r2SCAN+rVV10 gives orthorhombic Cs₃LuAs₂ in No. 72 an electric field gradient (EFG) Vzz at lutetium nuclei of -14.2 ×10²¹ V/m², an EFG asymmetry (Lu) of 0.24, an absolute value of the nuclear quadrupole coupling constant of lutetium of 1195 MHz, a highest nuclear quadrupole resonance frequency of lutetium of 255 MHz, an electric field gradient (EFG) Vzz at arsenic nuclei of 4.77 ×10²¹ V/m² and an EFG asymmetry (As) of 0.17.